With HSE, we obtain for an O monovacancy in ordered Hf0.5Zr0.5O2 (space group Cmmm) (4j site at (0, 0.19, 0.5)) (remark: further charges may be stable) a zero-phonon line for hole capture in charge state +1 of 3.60 eV, a lattice relaxation energy for hole capture by the +1 charge state of 1.18 eV, an average phonon energy for hole capture in charge state +1 of 52 meV, a S (Huang–Rhys, lower bound) for h⁺ capture at q = +1 of 22.5, a classical barrier ΔE_b for non-radiative hole capture in the +1 charge state of 1.24 eV and a photoluminescence peak energy for radiative recombination of a valence-band hole with the defect in charge state +1 of 2.42 eV.

With r2SCAN with HSE06 band edges, we obtain for a Si substitutional on P in hexagonal lithium phosphide (space group P6_3/mmc) a zero-phonon line for hole capture in charge state -1 of 0.82 eV, a lattice relaxation energy for hole capture by the -1 charge state of 0.23 eV, an average phonon energy for hole capture in charge state -1 of 46 meV, a S (Huang–Rhys, lower bound) for h⁺ capture at q = -1 of 5.1, a classical barrier ΔE_b for non-radiative hole capture in the -1 charge state of 0.37 eV and a photoluminescence peak energy for radiative recombination of a valence-band hole with the defect in charge state -1 of 0.59 eV.